Formula  Symmetry  Case  Method  Remark  Result
YNi3Cu2  P6/mmm  -  vdW-DF3-opt2  -  lowest ω_opt(Γ) (< 0 if imaginary) 59.71 1/cm
MgZnSnF6  P312  holes  HSE06 with spin–orbit coupling  -  Seebeck coefficient S at T = 900 K and doping concentration 1e+18 cm⁻³ 737 μV K⁻¹; Seebeck coefficient S at T = 900 K and doping concentration 1e+19 cm⁻³ 539 μV K⁻¹; Seebeck coefficient S at T = 900 K and doping concentration 1e+20 cm⁻³ 343 μV K⁻¹; Seebeck coefficient S at T = 900 K and doping concentration 1e+21 cm⁻³ 165 μV K⁻¹
non-crystalline In–Zn–Al–Sn–O (10.9 at.% In, 10.9 at.% Zn, 10.1 at.% Al, 8.5 at.% Sn and 59.5 at.% O)  -  -  r2SCAN  a learned potential made the glass  DC dielectric constant 12.701
RuPt4  I4/m  neutral H interstitial defect (H_i), 30-atom cell, Pt-rich growth conditions  r²SCAN+SOC  doubtful: it includes the strain energy of another functional's geometry  defect formation enthalpy ΔHf 0.67 eV